Computed values

Task: estimate the r2SCAN with spin–orbit coupling result for tetragonal potassium aluminum bromide (K₂AlBr₅) (space group I4mm, tetragonal).
Answer: spin-orbit-induced spin splitting in the valence band 43 meV, valence-band spin-splitting coefficient α 0.23 eV Å and spin splitting Δ_CB 0.00 meV

Task: estimate the r2SCAN shifted to the HSE06 gap with spin–orbit coupling result for Bi2O2S (space group Pnnm).
Answer: computed optical absorption onset relative to E_g 0.82 eV, direct optical absorption onset E_onset at 10 μm⁻¹ 2.48 eV, direct optical absorption coefficient α at λ = 589 nm 1.0 per μm and ideal solar cell efficiency for a 0.5 μm thick absorber with direct absorption only 13.6 %

Task: estimate the r2SCAN+rVV10 result for triclinic MoGe₄P₄ (space group P1̄, triclinic).
Answer: crystallographic density D_x 4.97 g/cm3, atomisation energy per atom 4.16 eV atom⁻¹ and N(E_F) 0.073 per eV per atom

Q: What does PBEsol give for triclinic Ru₃As₇P₅ (space group P1, triclinic) (+3% [010] uniaxial strain)?
A: The computed band gap is 0.6 eV.